## Rb4V2O7 (P-3m1)
r2SCAN results
crystallographic density D$_x$: 3.63 g cm⁻³
decomposition energy (negative if stable): 72 meV per atom
cohesive energy: 4.87 eV/atom

## Sr3Ga2TiO8 (Pc)
r2SCAN results
crystallographic density D$_x$: 5.34 g cm⁻³
decomposition energy (negative if stable): 27 meV per atom
cohesive energy: 5.63 eV/atom

## LiCrSn$_2$Se$_6$ (No. 162)
r2SCAN+rVV10 results
crystallographic density D$_x$: 5.36 g cm⁻³
decomposition energy (negative if stable): 15 meV per atom
cohesive energy: 3.56 eV/atom

## Ra$_2$CuCd (No. 160)
r2SCAN results
crystallographic density D$_x$: 5.93 g cm⁻³
decomposition energy (negative if stable): 54 meV per atom
cohesive energy: 2.06 eV/atom
DOS at E$_F$: 0.74 per eV per atom

## LiCoF4 (P21/c)
r2SCAN results
crystallographic density D$_x$: 3.69 g cm⁻³
decomposition energy (negative if stable): -21 meV per atom
cohesive energy: 4.17 eV/atom

## PbZn$_3$Ga$_2$O$_8$ (No. 12)
r2SCAN results
crystallographic density D$_x$: 7.06 g cm⁻³
decomposition energy (negative if stable): 42 meV per atom
cohesive energy: 4.18 eV/atom

## LiAsH$_2$ (No. 113)
r2SCAN results
crystallographic density D$_x$: 2.29 g cm⁻³
decomposition energy (negative if stable): 127 meV per atom
cohesive energy: 2.44 eV/atom

## perovskite NaSbO$_3$
r2SCAN+rVV10 results
crystallographic density D$_x$: 5.72 g cm⁻³
decomposition energy (negative if stable): 35 meV per atom
cohesive energy: 4.30 eV/atom
measured: NaSbO3 (R-3): density = 4.8 g/cm³ (powder, commercial grade, about 95% pure)